Simulation summary

formula & space group & method & remark & ΔH_mix relative to CsLi3Ta4S12 (Im-3) and CsLi3Nb4S12 (Im-3) [meV/atom] \\
\hline
CsLi3Ta2Nb2S12 & #12 & SCAN & doubtful: it includes the strain energy of another functional's geometry & -0.455 \\